{"compound": "KCuMnF6", "space_group": "Pccm", "method": "r2SCAN", "unit cell volume [Å³]": 247.5, "number of atoms in the cell": 18, "volume per atom [Å³]": 13.75}
{"compound": "Mg7S3Se2Te2", "space_group": "Imm2", "method": "SevenNet-l3i5 (machine-learned potential)", "unit cell volume (28 atoms) [Å³]": 756.6, "volume per atom [Å³]": 27.02}
{"compound": "Si5GeSn4", "space_group": "R3m", "method": "LDA", "unit cell volume (hexagonal axes) [Å³]": 766.5, "number of formula units Z": 3, "volume per atom [Å³]": 25.55}
{"compound": "WPd3", "space_group": "Pm-3m", "method": "PBEsol", "unit cell volume (Z = 1) [Å³]": 58.66}
{"compound": "CaRh2Ge2", "space_group": "I4/mmm", "method": "r2SCAN+SOC", "unit cell volume (Z = 2) [Å³]": 178.6}
{"compound": "InGaSe2Te", "space_group": "Cm", "method": "optB88-vdW", "unit cell volume (Z = 4) [Å³]": 546.2}
{"compound": "Pb2P2Se6 (lead selenohypodiphosphate)", "space_group": "R-3", "method": "r2SCAN+rVV10", "unit cell volume (hexagonal axes, 30 atoms) [Å³]": 835.2}
{"compound": "Sr4In2N", "space_group": "I4_1/amd", "method": "r2SCAN", "unit cell volume [Å³]": 842.2, "number of atoms in the cell": 28, "volume per atom [Å³]": 30.08}